compound & symmetry & experiment & functional & result \\
\hline
Y2Pt4ZnGe3 & P-4m2 & - & r2SCAN meta-GGA & energy above hull 23 meV/atom; cohesive energy 5.36 eV/atom; states at Fermi level 0.45 per eV per atom; unenhanced Sommerfeld coefficient 10.7 mJ/(mol K²); density 11.29 g/cm³; formation energy with spin-orbit coupling -0.931 eV/atom \\
intermetallic YScRh & No. 11 & - & r2SCAN meta-GGA & energy above hull 74 meV/atom; cohesive energy 5.18 eV/atom; states at Fermi level 1.05 per eV per atom; unenhanced Sommerfeld coefficient 7.38 mJ/(mol K²); density 5.80 g/cm³ \\
TiTeS & No. 156 & - & r²SCAN+rVV10 & energy above hull 15 meV/atom; cohesive energy 4.69 eV/atom; states at Fermi level 0.33 per eV per atom; unenhanced Sommerfeld coefficient 2.34 mJ/(mol K²); density 4.90 g/cm³; formation energy with spin-orbit coupling -1.187 eV/atom \\
intermetallic Ta$_{8}$Tc & No. 139 & - & r2SCAN meta-GGA & energy above hull 25 meV/atom; cohesive energy 7.90 eV/atom; states at Fermi level 0.91 per eV per atom; unenhanced Sommerfeld coefficient 19.26 mJ/(mol K²); density 16.25 g/cm³; formation energy with spin-orbit coupling -0.134 eV/atom \\
intermetallic LaAuAl$_{6}$ & No. 123 & - & r2SCAN meta-GGA & energy above hull 33 meV/atom; cohesive energy 4.03 eV/atom; states at Fermi level 0.24 per eV per atom; unenhanced Sommerfeld coefficient 4.56 mJ/(mol K²); density 5.14 g/cm³; formation energy with spin-orbit coupling -0.433 eV/atom \\
strontium palladium tin germanide Sr$_{2}$Pd$_{4}$SnGe$_{3}$ & No. 115 & - & r2SCAN meta-GGA & energy above hull 22 meV/atom; cohesive energy 4.20 eV/atom; states at Fermi level 0.45 per eV per atom; unenhanced Sommerfeld coefficient 10.7 mJ/(mol K²); density 7.57 g/cm³; formation energy with spin-orbit coupling -0.710 eV/atom \\
intermetallic La$_{2}$Cu$_{3}$Ga$_{5}$ & No. 72 & - & r2SCAN meta-GGA & energy above hull 0.0 meV/atom; cohesive energy 3.93 eV/atom; states at Fermi level 0.40 per eV per atom; unenhanced Sommerfeld coefficient 9.4 mJ/(mol K²); density 7.27 g/cm³ \\
intermetallic Sr$_{2}$Ag$_{5}$In$_{5}$ & No. 47 & - & r2SCAN meta-GGA & energy above hull 26 meV/atom; cohesive energy 2.80 eV/atom; states at Fermi level 0.39 per eV per atom; unenhanced Sommerfeld coefficient 11.0 mJ/(mol K²); density 7.47 g/cm³ \\
intermetallic Ca$_{2}$RhGa$_{7}$ & No. 115 & - & r2SCAN meta-GGA & energy above hull 72 meV/atom; cohesive energy 3.44 eV/atom; states at Fermi level 0.36 per eV per atom; unenhanced Sommerfeld coefficient 8.6 mJ/(mol K²); density 5.89 g/cm³ \\
intermetallic Ca$_{3}$In$_{3}$SnBi$_{2}$ & No. 189 & - & r²SCAN+rVV10 & energy above hull 101 meV/atom; cohesive energy 3.11 eV/atom; states at Fermi level 0.44 per eV per atom; unenhanced Sommerfeld coefficient 9.27 mJ/(mol K²); density 6.22 g/cm³; formation energy with spin-orbit coupling -0.529 eV/atom \\
Zr2Ta4C3P3 & C2/c & - & r2SCAN meta-GGA & energy above hull 34 meV/atom; cohesive energy 7.35 eV/atom; states at Fermi level 0.23 per eV per atom; unenhanced Sommerfeld coefficient 6.5 mJ/(mol K²); density 10.14 g/cm³; formation energy with spin-orbit coupling -0.996 eV/atom \\
intermetallic ErMn$_{2}$ & No. 63 & ErMn2 (MgZn2 type, P63/mmc): density 8.83 g/cm³ (X-ray density, X-ray powder diffraction) & r2SCAN meta-GGA & energy above hull 11 meV/atom; states at Fermi level 0.75 per eV per atom; unenhanced Sommerfeld coefficient 5.28 mJ/(mol K²); density 7.89 g/cm³; net moment without 4f moments 0.00 μB per formula unit \\
Ti$_{7}$As$_{2}$S$_{2}$ & No. 44 & - & r2SCAN meta-GGA & energy above hull 68 meV/atom; cohesive energy 5.11 eV/atom; states at Fermi level 0.54 per eV per atom; unenhanced Sommerfeld coefficient 14.0 mJ/(mol K²); density 5.41 g/cm³ \\
Y2Ag5Zn12 & R-3m & - & r2SCAN meta-GGA & energy above hull 32 meV/atom; cohesive energy 2.33 eV/atom; states at Fermi level 0.35 per eV per atom; unenhanced Sommerfeld coefficient 15.6 mJ/(mol K²); density 7.88 g/cm³ \\
intermetallic Co$_{2}$ZnSn & No. 123 & - & r2SCAN meta-GGA & energy above hull 159 meV/atom; cohesive energy 3.42 eV/atom; states at Fermi level 0.26 per eV per atom; unenhanced Sommerfeld coefficient 2.48 mJ/(mol K²); density 9.31 g/cm³; formation energy with spin-orbit coupling 0.131 eV/atom \\
intermetallic Sr$_{8}$CuAg$_{2}$ & No. 8 & - & r2SCAN meta-GGA & energy above hull 95 meV/atom; cohesive energy 2.21 eV/atom; states at Fermi level 0.73 per eV per atom; unenhanced Sommerfeld coefficient 18.8 mJ/(mol K²); density 3.51 g/cm³ \\
ZrTiRh2 & Cmcm & - & r2SCAN meta-GGA & energy above hull 0.0 meV/atom; cohesive energy 6.19 eV/atom; states at Fermi level 0.49 per eV per atom; unenhanced Sommerfeld coefficient 4.64 mJ/(mol K²); density 8.69 g/cm³ \\
hafnium cobalt germanide Hf$_{4}$Co$_{7}$Ge$_{6}$ & No. 229 & - & r2SCAN meta-GGA & energy above hull 0.0 meV/atom; cohesive energy 5.32 eV/atom; states at Fermi level 0.37 per eV per atom; unenhanced Sommerfeld coefficient 15.0 mJ/(mol K²); density 10.93 g/cm³; formation energy with spin-orbit coupling -0.505 eV/atom \\
intermetallic Sc$_{2}$HfZn$_{3}$ & No. 164 & - & r2SCAN meta-GGA & energy above hull 27 meV/atom; cohesive energy 3.47 eV/atom; states at Fermi level 0.69 per eV per atom; unenhanced Sommerfeld coefficient 9.84 mJ/(mol K²); density 7.08 g/cm³; formation energy with spin-orbit coupling -0.329 eV/atom \\
ordered Hf$_{0.5}$Zr$_{4.5}$In & No. 123 & - & r2SCAN meta-GGA & energy above hull 30 meV/atom; cohesive energy 5.37 eV/atom; states at Fermi level 0.86 per eV per atom; unenhanced Sommerfeld coefficient 12.18 mJ/(mol K²); density 7.50 g/cm³; formation energy with spin-orbit coupling -0.179 eV/atom \\
Mg6In12Sn & R-3m & - & r2SCAN meta-GGA & energy above hull 96 meV/atom; cohesive energy 2.24 eV/atom; states at Fermi level 0.45 per eV per atom; unenhanced Sommerfeld coefficient 19.9 mJ/(mol K²); density 5.65 g/cm³; formation energy with spin-orbit coupling -0.017 eV/atom \\
Gd2Co7-type Th$_{2}$Co$_{7}$ & - & - & r2SCAN meta-GGA & energy above hull 46 meV/atom; cohesive energy 5.04 eV/atom; states at Fermi level 1.04 per eV per atom; unenhanced Sommerfeld coefficient 22.05 mJ/(mol K²); density 10.87 g/cm³; formation energy with spin-orbit coupling -0.057 eV/atom \\
intermetallic V$_{3}$Fe$_{5}$ & No. 65 & - & r2SCAN meta-GGA & energy above hull 47 meV/atom; cohesive energy 4.74 eV/atom; states at Fermi level 0.61 per eV per atom; unenhanced Sommerfeld coefficient 11.44 mJ/(mol K²); density 7.28 g/cm³ \\
Nb4VNi4P4 & I4/m & - & r2SCAN meta-GGA & energy above hull 0.0 meV/atom; cohesive energy 5.73 eV/atom; states at Fermi level 0.45 per eV per atom; unenhanced Sommerfeld coefficient 13.9 mJ/(mol K²); density 7.70 g/cm³ \\
intermetallic BaPtGaAl$_{2}$ & No. 107 & - & r2SCAN meta-GGA & energy above hull 73 meV/atom; cohesive energy 4.29 eV/atom; states at Fermi level 0.40 per eV per atom; unenhanced Sommerfeld coefficient 4.75 mJ/(mol K²); density 6.96 g/cm³; formation energy with spin-orbit coupling -0.729 eV/atom \\
ordered Hf$_{3}$In$_{0.75}$Al$_{0.25}$ & No. 123 & - & r2SCAN meta-GGA & energy above hull 5 meV/atom; cohesive energy 5.64 eV/atom; states at Fermi level 0.74 per eV per atom; unenhanced Sommerfeld coefficient 6.92 mJ/(mol K²); density 12.33 g/cm³; formation energy with spin-orbit coupling -0.196 eV/atom \\
rhombohedral lanthanum manganite (LaMnO3) & - & density 6.785 g/cm³ (trigonal R-3c, polycrystal, XRD Rietveld) & r²SCAN+U & energy above hull 0.0 meV/atom; states at Fermi level 0.10 per eV per atom; unenhanced Sommerfeld coefficient 1.25 mJ/(mol K²); density 6.65 g/cm³ \\
palladium bismuth arsenide Pd$_{5}$BiAs & No. 123 & - & r2SCAN meta-GGA & energy above hull 2 meV/atom; cohesive energy 3.99 eV/atom; states at Fermi level 0.65 per eV per atom; unenhanced Sommerfeld coefficient 10.71 mJ/(mol K²); density 11.35 g/cm³; formation energy with spin-orbit coupling -0.293 eV/atom \\
dicobalt boride (Co2B) & No. 70 & Co2B (I4/mcm): Sommerfeld coefficient 13.401 mJ/(mol K²), density 8100 kg/m³, or 8.1 g/cm³ & r2SCAN meta-GGA & energy above hull 8 meV/atom; cohesive energy 5.40 eV/atom; states at Fermi level 0.59 per eV per atom; unenhanced Sommerfeld coefficient 4.20 mJ/(mol K²); density 8.28 g/cm³ \\
intermetallic NiRuRh$_{2}$ & No. 47 & - & r2SCAN meta-GGA & energy above hull 48 meV/atom; cohesive energy 5.41 eV/atom; states at Fermi level 1.05 per eV per atom; unenhanced Sommerfeld coefficient 9.88 mJ/(mol K²); density 11.73 g/cm³ \\
intermetallic NbCoNiPt & No. 47 & - & r2SCAN meta-GGA & energy above hull 82 meV/atom; cohesive energy 5.70 eV/atom; states at Fermi level 0.31 per eV per atom; unenhanced Sommerfeld coefficient 2.88 mJ/(mol K²); density 12.67 g/cm³; formation energy with spin-orbit coupling -0.332 eV/atom \\
HfFeB4 & Pbam & - & r2SCAN meta-GGA & energy above hull 14 meV/atom; cohesive energy 6.57 eV/atom; states at Fermi level 0.25 per eV per atom; unenhanced Sommerfeld coefficient 3.54 mJ/(mol K²); density 8.91 g/cm³; formation energy with spin-orbit coupling -0.607 eV/atom \\